First-principles data

- NiPd$_3$Zn (space group C2/c): r²SCAN distance to the convex hull 60 meV atom⁻¹, E$_{coh}$ per atom 3.92 eV/atom, N(E$_F$) 0.74 per eV per atom, γ$_{band}$ 8.75 mJ/(mol K²), D$_{calc}$ 10.65 g/cc
- Ba$_6$Bi$_2$NSe (space group P2$_1$/c): r2SCAN+rVV10 distance to the convex hull 102 meV atom⁻¹, E$_{coh}$ per atom 3.82 eV/atom, N(E$_F$) 0.51 per eV per atom, γ$_{band}$ 12.0 mJ/(mol K²), D$_{calc}$ 5.73 g/cc, formation energy with SOC -1.222 eV/atom